Simulation summary

formula & space group & functional & result \\
\hline
SrPa2O6 & Immm & DD-r2SCANH with spin-orbit coupling & excess of the least direct gap over the band gap by DD-r2SCANH 0.06 eV \\
AlAs$_{3}$Ga$_{2}$ & P3m1, trigonal & GW (G₀W₀@PBE) & calculated smallest direct gap 1.522 eV \\
Ni$_{7}$O$_{8}$ & P4/mmm, tetragonal & r2SCAN+U & largest atomic moment 1.66 μB; magnetisation 0.00 T; size of the spin polarisation at Fermi level 0.0 %; lead of parallel spins over the best other order -46.5 meV per magnetic atom \\
BaFe$_{2}$KO$_{6}$ & P4/mmm, tetragonal & r²SCAN & formation energy -1.75 eV per atom \\